Simulation summary

We ran r²SCAN+rVV10 on a-In0.47Sn0.28Al0.18Zn0.07O1.605 (remark: a learned potential made the glass) and found that its density is 6.178 g/cm³, its Young's modulus is 116.391 GPa, its average coordination number of the cations is 5.449, its average nearest-neighbor bond length is 2.069 angstrom and its formation energy is -2.006 eV atom⁻¹.
When amorphous Si42Hf32Ge26 oxide is calculated with r²SCAN+rVV10 (remark: a learned potential made the glass; the cells have voids), the density is 4.63 g/cm³.
When La4RuIr (Cmmm) is calculated with r²SCAN, the density is 7.14 g/cm³.
When Ni0.82Co0.12P0.06 metallic glass is calculated with r²SCAN (remark: a learned potential made the glass; some cells are partly ordered), the density is 8.75 g/cm³.
When a-SiMgOxNy (Si:Mg = 54:46, O:N = 62:38) is calculated with r²SCAN+rVV10 (remark: a learned potential made the glass), the density is 2.89 g/cm³.
When K2CdTe (Fm-3m) is calculated with r²SCAN+rVV10, the density is 3.75 g/cm³ and the atomization energy per atom is 2.14 eV atom⁻¹.
We ran r²SCAN on BaSe3 (P4/mbm) and found that its density is 5.684 g/cm³, its average nearest-neighbor distance ⟨d_NN⟩ is 2.868 angstrom, its lattice parameter a is 7.472 angstrom, its length of lattice vector c is 3.916 angstrom and its minimum Ba–neighbor distance d_min is 3.382 angstrom. In experiments on BaSe3 (BaS3 type, P-421m), the density is 5.52 g/cm³ (X-ray powder diffraction).
We ran r²SCAN+rVV10 on a-Sn0.08Ge0.41As0.2Te0.31 (remark: a learned potential made the glass) and found that its density is 5.488 g/cm³, its Young's modulus is 35.4 GPa, its CN_avg is 3.21, its average nearest-neighbor bond length is 2.638 angstrom and its formation energy is 0.0640 eV atom⁻¹.